formula, symmetry, theory, result
Y4Co4Ga, C2/m, r2SCAN+rVV10, volume of the unit cell (18 atoms) 348.3 Å³; volume per atom 19.35 Å³
B11 TiAu, P4/nmm, DFT-PBEsol, volume of the unit cell (4 atoms) 65.61 Å³
copper aluminum diselenide, #166, DFT-PBEsol, "volume of the unit cell (hexagonal axes, 12 atoms) 260.4 Å³"
NiPt4CrP, #123, DFT-PBEsol, volume of the unit cell (7 atoms) 98.80 Å³